Computed values

At the r2SCAN meta-GGA level, NiAs-type TiSb [P63/mmc] shows a thermal pressure at 300 K (a) of 2.3 MPa/K, a thermal pressure at 300 K (b) of 2.3 MPa/K and a thermal pressure at 300 K (c) of 3.0 MPa/K. At the r2SCAN meta-GGA level, ordered Mg0.25Zn0.75O [Pmn21, #31] shows a thermal pressure at 300 K (a) of 2.0 MPa/K, a thermal pressure at 300 K (b) of 1.9 MPa/K and a thermal pressure at 300 K (c) of 1.6 MPa/K.